PBEsol, quasi-harmonic to first order, at constant pressure, with the electrons' part, if any gives cubic Th₃As₄ [I-43d] a heat capacity at constant pressure at 300 K by PBEsol of 170.8 J/(mol K).
PET-OMAD-S (machine-learned potential) predicts that rock-salt zirconium nitride (ZrN) (at 10 GPa) has a mean linear thermal expansion coefficient at 300 K of 5.020 10⁻⁶/K, a mean Grüneisen parameter at 300 K of 1.522, a heat capacity at constant pressure at 300 K of 38.50 J/(mol K) and an entropy at 298.15 K of 36.24 J/(mol K). Experiment gives ZrN (Fm-3m) at ambient pressure a linear thermal expansion coefficient of 7.2 10⁻⁶/K (mean), a heat capacity of 40.22 J/(mol K) (296.7 K, corrected for impurities) and a standard entropy of 38.86 J/(mol K) (298 K).